[MACE-MPA-0 (machine-learned potential)] YHgO6I [P312]: unit cell volume (9 atoms) = 127.5 Å³
[DFT (PBEsol)] CHfN2Zr2 [No. 139]: unit cell volume (12 atoms) = 143.5 Å³
[PET-MAD-S 1.6 (machine-learned potential)] Cu3FrNa2P2 [No. 166]: unit cell volume (hexagonal axes, Z = 3) = 575.1 Å³, volume per atom = 23.96 Å³
[r2SCAN+rVV10] CsRbI2 [R-3m]: unit cell volume (hexagonal axes) = 629.5 Å³, number of formula units Z = 3
[DFT (PBE)] VCo2NiSi2 [Pmn21]: unit cell volume (Z = 2) = 141.1 Å³
[DFT (PBEsol)] AuIn3 [No. 194]: unit cell volume = 208.4 Å³, number of atoms in the cell = 8
[BEEF-vdW] Ru2TiSi [Fm-3m]: unit cell volume = 216.5 Å³, number of formula units Z = 4
[PET-OMAD-S (machine-learned potential)] InN [F-43m]: unit cell volume (Z = 4) = 124.3 Å³, volume per atom = 15.54 Å³
[DFT (PBE)] Ag4Li8Mn [No. 42]: unit cell volume (104 atoms) = 1760 Å³, volume per atom = 16.92 Å³
[DFT (PBE)] Ni5P [No. 63]: unit cell volume = 263.5 Å³, number of formula units Z = 4
[rVV10] HfS4Sn [No. 10]: unit cell volume (6 atoms) = 140.1 Å³, volume per atom = 23.35 Å³
[r2SCAN meta-GGA] LiGa [Fd-3m]: unit cell volume = 235.0 Å³, number of formula units Z = 8, volume per atom = 14.69 Å³
[DFT (PBEsol)] BeCdSSe [No. 25]: unit cell volume (Z = 1) = 81.73 Å³
[HSE06 hybrid DFT] BiKO6Zr2 [No. 146]: unit cell volume (hexagonal axes) = 430.6 Å³, number of atoms in the cell = 30
[r2SCAN meta-GGA] CPt3Ti5 [No. 193]: unit cell volume (18 atoms) = 263.3 Å³
[MS-B86bl] TiCuSi2 [P4/nmm]: unit cell volume = 109.1 Å³, number of atoms in the cell = 8, volume per atom = 13.64 Å³